Simulation summary

Crystal; Symmetry; Method; Remark; Result
MnVBi2; P-3m1; PET-OMat-S (machine-learned potential); -; conventional cell volume (4 atoms) 92.60 Å³
PbFe2HfO6; R3; PBEsol; -; conventional cell volume (hexagonal axes, 30 atoms) 350.7 Å³
NaBa2SbO; P4/mmm; SCAN; -; conventional cell volume (Z = 1) 143.0 Å³
CoNiGeSi; P4mm; PET-OMat-S (machine-learned potential); -; conventional cell volume (Z = 1) 49.05 Å³
MgAl2Se4; R-3m; r2SCAN; -; conventional cell volume (hexagonal axes, 21 atoms) 517.6 Å³
pyrite-type magnesium dioxide; -; vdW-DF-C09; -; conventional cell volume (12 atoms) 115.2 Å³
NbCuCo; P63/mmc; PBEsol; -; "conventional cell volume 77.98 Å³; number of atoms in the cell 6"
Mg2Be4P3N; Cm; PBEsol; -; "conventional cell volume (20 atoms) 251.7 Å³; volume per atom 12.59 Å³"
CsKWBr6; F-43m; PET-OMat-S (machine-learned potential); -; "conventional cell volume (Z = 4) 1291 Å³; volume per atom 35.85 Å³"
SiGe7; P3m1; PET-MAD-S 1.6 (machine-learned potential); -; "conventional cell volume 180.5 Å³; number of atoms in the cell 8"
NbV2Sn; P4/mmm; r2SCAN; -; "conventional cell volume 66.20 Å³; number of formula units Z 1; volume per atom 16.55 Å³"
LiCuInGaTe4; I-4; GAM; -; "conventional cell volume 526.7 Å³; number of atoms in the cell 16"
ZrSiC2; R3m; LDA; -; "conventional cell volume (hexagonal axes, 12 atoms) 155.4 Å³; volume per atom 12.95 Å³"
Mn4Zn3GaPb4; Amm2; PET-OMat-S (machine-learned potential); not the ground state; conventional cell volume (Z = 2) 469.0 Å³
Magnéli phase V5O9; P-1; r2SCAN+U; -; conventional cell volume (Z = 2) 283.6 Å³
CaMn2P2; P-3m1; TPSS; doubtful; "conventional cell volume 83.93 Å³; number of atoms in the cell 5"